DFT results

Q: What does r²SCAN and HSE06 give for berthierite (FeSb2S4)?
A: The static dielectric constant is 30.

Q: What does r²SCAN give for Zr4Fe4AlGa (#12)?
A: The formation energy is -0.1 eV/atom.

Task: estimate the r²SCAN result for LiCaSnN (#107).
Answer: width of hyperbolic range 1.38 eV and mean interband ε2 from 800 to 2500 nm 9.9

Q: What does HSE06 + SOC give for electrons as charge carriers in RhIn3 (#136)?
A: The Seebeck coefficient at 300 K (doping 1e+18 per cm³) is -2 μV/K, the Seebeck coefficient at 300 K (doping 1e+19 per cm³) is -2 μV/K, the Seebeck coefficient at 300 K (doping 1e+20 per cm³) is -2 μV/K and the Seebeck coefficient at 300 K (doping 1e+21 per cm³) is 0 μV/K.

Task: estimate the r²SCAN result for the (010) facet of Cu3SeI2 (#44).
Answer: work function 5.2 eV

Q: What does r²SCAN give for VCr2B2 (P4/mbm)?
A: The quadrupole coupling size (Cr) is 2.94 MHz, the highest NQR line (Cr) is 1.57 MHz, the field gradient Vzz (B) is 0.29 ×10²¹ V/m², the field gradient's asymmetry (B) is 0.64, the quadrupole coupling size (B) is 0.286 MHz and the highest NQR line (B) is 0.153 MHz.

Task: estimate the HSE result for the (100) facet of HfTaAu (#129) (8.6 Å slab).
Answer: work function 3.8 eV

Q: What does r²SCAN give for NiCuSb4 (#14)?
A: The permittivity at 633 nm (ε1) is -10 and the permittivity at 633 nm (ε2) is 38.